DFT results

crystal	space group	theory	remark	total magnetic moment [μB/formula unit]
CrNi6Bi	P4/mmm	DFT-PBEsol	another spin order may be lower	2.31